Simulation summary

We ran r2SCAN+rVV10 on ZnIn2Te3S (P1) (at 600 K) and found that its wavenumber below which vibrational modes carry 50% of the heat current is 28 cm-1 and its wavenumber below which vibrational modes carry 90% of the heat current is 53 cm-1.
We ran DFT (r2SCAN) on Ti2Pd on Ge(001) and found that its γ_int is 0.16 J/m².
When Ba2ZnSbN (P2_1/m, #11) is calculated with r2SCAN and r2SCAN+rVV10, the static dielectric constant is 21.7.
We ran DFT (r2SCAN) on CaMgRh (Pnma, #62) and found that its 400–700 nm absorption cross section per volume of a sphere in water in the small-particle limit is 22 μm²/μm³ and its 700–1350 nm absorption cross section per volume of a sphere in water in the small-particle limit is 5.6 μm²/μm³.